According to r2SCAN meta-GGA, Ca3Zn4Si2 (C2/m) has a field gradient Vzz (Si) of 1.18 ×10²¹ V/m² and a field gradient's asymmetry (Si) of 0.17.
At the r2SCAN meta-GGA level, the yttrium rhodium gallium germanide Y3RhGa3Ge2 (P-62m) shows a field gradient Vzz (Y) of 2.20 ×10²¹ V/m², a field gradient's asymmetry (Y) of 0.63, a field gradient Vzz (Rh) of 3.91 ×10²¹ V/m², a field gradient's asymmetry (Rh) of 0.00, a field gradient Vzz (Ga) of -9.89 ×10²¹ V/m² and a field gradient's asymmetry (Ga) of 0.20.
According to r2SCAN+U, the strontium zinc nickel fluoride SrZnNi2F8 (Cmmm) has a field gradient Vzz (Sr) of 6.26 ×10²¹ V/m², a field gradient's asymmetry (Sr) of 0.43, a quadrupole coupling size (Sr) of 46.2 MHz, a highest NQR line (Sr) of 7.58 MHz, a field gradient Vzz (Zn) of 3.49 ×10²¹ V/m² and a field gradient's asymmetry (Zn) of 0.66.
According to r2SCAN meta-GGA, CaCoN (P42/mmc) has a field gradient Vzz (Ca) of -2.57 ×10²¹ V/m², a field gradient's asymmetry (Ca) of 0.00, a quadrupole coupling size (Ca) of 2.54 MHz, a highest NQR line (Ca) of 0.544 MHz, a field gradient Vzz (Co) of 1.08 ×10²¹ V/m² and a field gradient's asymmetry (Co) of 0.50.
At the r2SCAN meta-GGA level, the calcium iron iridium silicide Ca2FeIr4Si3 (P-4m2) shows a field gradient Vzz (Ca) of 0.95 ×10²¹ V/m², a field gradient's asymmetry (Ca) of 0.70, a quadrupole coupling size (Ca) of 0.937 MHz, a highest NQR line (Ca) of 0.190 MHz, a field gradient Vzz (Fe) of 1.73 ×10²¹ V/m² and a field gradient's asymmetry (Fe) of 0.00.
At the r2SCAN meta-GGA level, SrLaGe3 (Cmcm) shows a field gradient Vzz (Sr) of 2.27 ×10²¹ V/m², a field gradient's asymmetry (Sr) of 0.48, a quadrupole coupling size (Sr) of 16.7 MHz, a highest NQR line (Sr) of 2.74 MHz, a field gradient Vzz (La) of -4.58 ×10²¹ V/m² and a field gradient's asymmetry (La) of 0.20.
At the r2SCAN meta-GGA level, KRaBP2O8 (Cc) shows a field gradient Vzz (K) of 1.52 ×10²¹ V/m², a field gradient's asymmetry (K) of 0.72, a quadrupole coupling size (K) of 2.22 MHz, a highest NQR line (K) of 1.20 MHz, a field gradient Vzz (Ra) of 24.1 ×10²¹ V/m² and a field gradient's asymmetry (Ra) of 0.57.
According to r2SCAN+rVV10, the cesium cerium sulfide CsCeS2 (R-3m) has a field gradient Vzz (Cs) of -14.5 ×10²¹ V/m², a field gradient's asymmetry (Cs) of 0.00, a quadrupole coupling size (Cs) of 1.20 MHz, a highest NQR line (Cs) of 0.258 MHz, a field gradient Vzz (S) of 0.22 ×10²¹ V/m² and a field gradient's asymmetry (S) of 0.00.
At the r2SCAN+rVV10 level, (O2)ZrF5 (Cmmm) shows a field gradient Vzz (Zr) of 1.83 ×10²¹ V/m², a field gradient's asymmetry (Zr) of 0.55, a quadrupole coupling size (Zr) of 7.77 MHz and a highest NQR line (Zr) of 2.22 MHz.
According to r2SCAN+rVV10, the rubidium silver magnesium bromide RbAgMg2Br6 (C2/c) has a field gradient Vzz (Mg) of 0.55 ×10²¹ V/m², a field gradient's asymmetry (Mg) of 0.95, a quadrupole coupling size (Mg) of 2.63 MHz and a highest NQR line (Mg) of 0.701 MHz.
At the r2SCAN meta-GGA level, La2Ru3 (Cmce) shows a field gradient Vzz (La) of 8.56 ×10²¹ V/m², a field gradient's asymmetry (La) of 0.71, a quadrupole coupling size (La) of 42.7 MHz and a highest NQR line (La) of 8.66 MHz.
At the r2SCAN meta-GGA level, Y6Si2TeS3 (C2/m) shows a field gradient Vzz (Si) of 0.23 ×10²¹ V/m², a field gradient's asymmetry (Si) of 0.26, a field gradient Vzz (Te) of 4.34 ×10²¹ V/m² and a field gradient's asymmetry (Te) of 0.50.